Calculated properties

When PbCuInCl6 (space group P-31c) is calculated with r²SCAN+rVV10, the unit-cell volume (Z = 2) is 452.9 Å³ and the volume per atom is 25.16 Å³.
When Ca2AgCuAs2 (space group P-6m2) is calculated with HSE06, the cell volume V (6 atoms) is 128.7 Å³ and the volume per atom is 21.45 Å³.
When NdPd2Pb2 (space group I4/mmm) is calculated with PBEsol (remark: not the ground state), the volume of the unit cell is 241.3 Å³ and the number of atoms in the cell is 10.
When HfRuP (space group P-62m) is calculated with r2SCAN, the unit-cell volume is 134.0 Å³ and the number of atoms in the cell is 9.
When rutile ZnF2 (space group P4_2/mnm) is calculated with PBEsol, the unit cell volume (Z = 2) is 69.96 Å³ and the volume per atom is 11.66 Å³.
We ran r²SCAN+rVV10 on BaZn2GeAs (space group I4mm) and found that its unit cell volume (10 atoms) is 226.4 Å³.
When CsCoHfI7 (space group R3m) is calculated with PBE, the unit cell volume (hexagonal axes, Z = 3) is 1312 Å³.
We ran PET-MAD-S 1.6 (machine-learned potential) on W2Hf3C5 (space group I-4m2) and found that its unit cell volume (20 atoms) is 290.0 Å³ and its volume per atom is 14.50 Å³.
When GeTe (space group P63mc) is calculated with r²SCAN+D4, the unit cell volume (4 atoms) is 118.6 Å³ and the volume per atom is 29.64 Å³.
When SnPtS2Se2 (space group C2/m) is calculated with LDA, the unit cell volume (Z = 2) is 260.8 Å³.
We ran r²SCANh on Ba3Sm4O9 (space group R3) and found that its unit cell volume (hexagonal axes, 48 atoms) is 869.3 Å³.
When TiNbO4 (space group Cmmm) is calculated with MACE-MPA-0 (machine-learned potential), the conventional cell volume is 138.3 Å³, the number of formula units Z is 2 and the volume per atom is 11.52 Å³.
When alpha-Tb is calculated with HSE06+D3, the volume of the unit cell (2 atoms) is 62.48 Å³ and the volume per atom is 31.24 Å³.
We ran HSE06 on La2MoO6 (space group I-42m) and found that its unit cell volume is 296.8 Å³ and its number of atoms in the cell is 18.
When CsClF6 (space group R-3) is calculated with r²SCAN+D3(BJ)-ATM, the conventional cell volume (hexagonal axes, Z = 3) is 405.1 Å³.
When Li3Ca2NpS6 (space group C2/m) is calculated with r2SCAN, the cell volume V (Z = 2) is 497.8 Å³ and the volume per atom is 20.74 Å³.
When MnFe2Pt4Ni5 (space group Pmm2) is calculated with PET-OMat-S (machine-learned potential), the unit cell volume is 153.1 Å³ and the number of atoms in the cell is 12.
We ran PBEsol on scheelite-type RbTcO4 (space group I41/a) and found that its unit cell volume (24 atoms) is 443.7 Å³.
When Pt6AuSb (space group Fm-3m) is calculated with r2SCAN, the unit cell volume is 517.3 Å³ and the number of formula units Z is 4.
When Mg3In4Ga (space group C2/m) is calculated with r2SCAN, the conventional cell volume is 375.5 Å³ and the number of formula units Z is 2.
When β-WP2 is calculated with PBEsol, the unit cell volume (Z = 4) is 173.9 Å³ and the volume per atom is 14.49 Å³.
We ran Stillinger-Weber (force field) on HgZn2TeSe2 (space group Imm2) and found that its cell volume V is 314.1 Å³ and its number of atoms in the cell is 12.
We ran WC on NaAg2InCl6 (space group R3) and found that its volume of the conventional unit cell (hexagonal axes) is 707.8 Å³ and its number of atoms in the cell is 30.
When Sr2SnSe5 (space group P21212) is calculated with LDA, the conventional cell volume (64 atoms) is 1618 Å³ and the volume per atom is 25.28 Å³.
When YScN2 (space group P-4m2) is calculated with MACE-MPA-0+D3(BJ) (machine-learned potential), the unit-cell volume is 64.47 Å³ and the number of formula units Z is 1.
We ran AM05 on IrRhZnSi (space group F-43m) and found that its volume of the unit cell is 205.0 Å³, its number of atoms in the cell is 16 and its volume per atom is 12.81 Å³.
We ran r²SCAN+rVV10 on BaSnS2 (space group P2_1/c) and found that its unit-cell volume (Z = 4) is 460.9 Å³.
When ZrAgPdSn (space group F-43m) is calculated with mBEEF, the cell volume V (16 atoms) is 294.0 Å³.
We ran r2SCAN on RhNiPb4 (space group I422) and found that its unit cell volume (Z = 2) is 262.3 Å³ and its volume per atom is 21.86 Å³.
When C15H16Cl4S2Sn (space group C2/c) is calculated with r²SCAN+rVV10, the volume of the conventional unit cell (152 atoms) is 1851 Å³.
We ran N12 on AuSbSe2 (space group R-3m) and found that its unit cell volume (hexagonal axes, 12 atoms) is 363.4 Å³.
When K2SiO3 (space group P2_1/c) is calculated with vdW-DF2, the unit cell volume (Z = 12) is 1256 Å³.